DFT results

RhSb₂ (rhodium diantimonide) (space group Pnnm) by r²SCAN+rVV10 → volume of the unit cell (Z = 2) 131.9 Å³
V6N (space group P-31m) by SCAN → cell volume (Z = 1) 86.03 Å³, volume per atom 12.29 Å³
In₃Ga₃PSb₅ (space group Pmm2) by r²SCAN → cell volume V (12 atoms) 292.7 Å³, volume per atom 24.39 Å³
Cd₂ZnSSe₂ (space group Cm) by Stillinger-Weber (force field) → unit cell volume (Z = 4) 598.0 Å³
Ca₂NF (calcium nitride fluoride) (space group Pnma) by revTPSS → unit cell volume (Z = 4) 246.4 Å³, volume per atom 15.40 Å³
Zr₂MoSi₆ (space group C222) by PET-OMat-S (machine-learned potential) → unit cell volume 279.3 Å³, number of atoms in the cell 18
Ga₇Re(BF₄)₈ (space group P1) by r²SCAN → volume of the conventional unit cell (Z = 1) 688.3 Å³, volume per atom 14.34 Å³
CdSc₂Te₄ (space group I-4) by SevenNet-l3i5 (machine-learned potential) → unit cell volume 528.1 Å³, number of formula units Z 2